Computed values

Bi1 N1 Sr3 [Pm3̄m] | r2SCAN+rVV10 | magnetic moment 0.00 μB per formula unit